crystal  space group  theory  cell volume (16 atoms) [Å³]  volume per atom [Å³]
MgHg3O4  I4/mmm  MACE-MPA-0 (machine-learned potential)  228.0  14.25